Computed values

When a H_i center in KPO3 (P21/c, no. 14) (in the growth that favours it most) is calculated with r2SCAN with HSE06 band edges, the E_f(q = +1, E_F = E_VBM) is -2.48 eV and the E_f(q = -1, E_F = E_VBM) is 6.14 eV.